First-principles data

r²SCAN run on AgInS4Zn2 (I-42m) finished: magnetic moment per formula unit = 0.00 μB
GGA-PBEsol run on AlPt4TiZn2 (P4/mmm) finished: magnetic moment per formula unit = 0.00 μB
r2SCAN+rVV10 run on W2MnSe4Te2 (P3m1) (remark: not the ground state) finished: magnetic moment per formula unit = 3.01 μB
GGA-PBEsol run on MnBO3 (R-3c) (remark: another spin order may be lower) finished: magnetic moment per formula unit = 4.0 μB
r2SCAN+rVV10 run on Fr2NiCrS4 (P-1) finished: magnetic moment per formula unit = 0.00 μB
HSE run on CeTe (Pm-3m) finished: magnetic moment per formula unit = 1.87 μB
r²SCAN run on Ca2F8Ru (C2/m) finished: magnetic moment per formula unit = 0.00 μB
r²SCAN run on Dy3GaS6 (Cmc2_1) (remark: 4f moments left out) finished: magnetic moment per formula unit = 0.00 μB
GGA-PBEsol run on CoCu4 (R-3m) finished: magnetic moment per formula unit = 1.58 μB
r2SCAN+rVV10 run on Ca2LaIr (Cmcm) finished: magnetic moment per formula unit = 0.00 μB
r2SCAN+SOC run on ferberite (FeWO4) (P2/c) (remark: other calculations of this phase find no net moment) finished: magnetic moment per formula unit = 4.00 μB
r2SCAN+rVV10 run on Gd2SnO4 (C2/c) (remark: the magnetic order is undecided) finished: magnetic moment per formula unit = 0.00 μB
GGA-PBEsol run on Co3MnSc2 (Cmmm) (remark: another spin order may be lower) finished: magnetic moment per formula unit = 4.51 μB
r2SCAN+rVV10 run on BaH2O2 (Imm2) finished: magnetic moment per formula unit = 0.00 μB
r2SCAN+rVV10 run on ferropseudobrookite (FeO5Ti2) (remark: other calculations of this phase find no net moment) finished: magnetic moment per formula unit = 4.0 μB
r²SCAN run on CoPPt (F-43m) finished: magnetic moment per formula unit = 0.00 μB
r²SCAN run on beta-Cd3O6Te finished: magnetic moment per formula unit = 0.00 μB
r²SCAN run on Heusler Co2FeSn (Fm-3m) finished: magnetic moment per formula unit = 6.0 μB
r2SCAN+rVV10 run on AlFeH6Tl (C2/m) finished: magnetic moment per formula unit = 0.00 μB
r²SCAN run on ScCu2C2 (P-3m1) finished: magnetic moment per formula unit = 0.00 μB
WC run on TiVGe (P-62m) finished: magnetic moment per formula unit = 0.78 μB
r²SCAN run on S4ScY2 (I4/mmm) finished: magnetic moment per formula unit = 0.00 μB
revPBE run on AgGeYb (P-62m) finished: magnetic moment per formula unit = 0.00 μB
HSE run on AuCo4Sc (F-43m) finished: magnetic moment per formula unit = 6.20 μB